Calculated properties

IrPTe [P2_13, No. 198] by SG4 → harmonic average of the effective mass of holes over crystal directions 0.332 m0
Zn2MgS2Te [Imm2, No. 44] by DFT (LDA) → harmonic average of the effective mass of holes over crystal directions 0.574 m0
Cs2SiCl4Br2 [I4/mmm, No. 139] by DFT (LDA) → harmonic average of the effective mass of holes over crystal directions 1.157 m0, Voigt–Reuss–Hill shear modulus 9.58 GPa, E_Hill 24.57 GPa, C11 34.65 GPa, C12 10.42 GPa
HRhSe2 [Pmn2_1, No. 31] by HSE06+D3(BJ) (remark: doubtful) → harmonic average of the effective mass of holes over crystal directions 0.673 m0